ScRh4PdGa2 [P4/mmm] / r²SCAN / unit cell volume: 115.6 Å³ / number of atoms in the cell: 8 / volume per atom: 14.45 Å³
ordered CuAl0.5Ga0.5Se2 [P-3m1] / r²SCAN / unit cell volume (8 atoms): 178.6 Å³
ordered In0.75Al0.25P0.5As0.5 [Cm] / PET-MAD-S 1.6 (machine-learned potential) / unit cell volume: 409.0 Å³ / number of atoms in the cell: 16
Sc2TeS2 [Fddd] / r²SCAN / unit cell volume (Z = 16): 1957 Å³
SrCaPd2Al4Si2 [C2] / PET-OMat-S (machine-learned potential) / unit cell volume: 385.5 Å³ / number of atoms in the cell: 20
KAgZrSeS2 [P2_1/m] / r²SCAN / unit cell volume (Z = 2): 292.3 Å³
Th3Sn2N2 [C2/m] / r²SCAN / unit cell volume (14 atoms): 349.4 Å³ / volume per atom: 24.96 Å³
Ga3SbAs2 [I-4m2] / PBEsol / unit cell volume (12 atoms): 294.7 Å³ / volume per atom: 24.55 Å³
HfNi4As2 [P4_2/mnm] / PET-OMat-S (machine-learned potential) / unit cell volume: 185.8 Å³ / number of formula units Z: 2
MgZnSn2As4 [I-4] / r²SCAN / unit cell volume: 423.4 Å³ / number of formula units Z: 2
Zr2PdCu3Al2 [P3m1] / r2SCAN+SOC / unit cell volume (8 atoms): 126.2 Å³
SrB2C2 [I4/mcm] / HSE06 / unit cell volume (20 atoms): 236.0 Å³